DFT results

- double perovskite Sr₂CdWO₆ (space group P2₁/c): r2SCAN+rVV10 total spin moment per formula unit 0.00 μB
- LiBiCdCl6 (space group P312): r2SCAN+rVV10 magnetic moment 0.00 μB/formula unit
- Fe₂Co (space group P3̄m1): WC net magnetic moment 6.77 μB per formula unit
- Mn₆Co₅Al (space group Cmmm): r²SCAN net magnetic moment 25.50 μB per formula unit
- LiPt2AlO6 (space group R3): r2SCAN+rVV10 net magnetisation per formula unit 0.00 μB
- V2TiWS8 (space group Pmm2): HISS (remark: another spin order may be lower) magnetic moment 2.00 μB/formula unit
- Mn₅As₄ (space group Cmc2₁): r²SCAN total spin moment 3.68 μB per formula unit
- CrAsSiO (space group P4/nmm): LDA magnetic moment 0.00 μB/formula unit